DFT-r2SCAN predicts that tetragonal LiBaSF (space group P4/nmm, no. 129) has a computed least direct gap of 4.08 eV. DFT-r2SCAN gives tetragonal Ba11In6O3 (space group I4/mcm, no. 140) an electrons per atom (filled shells, O 2p) of 5.3 and a band centre from the Fermi level (filled shells, O 2p) of -3.54 eV.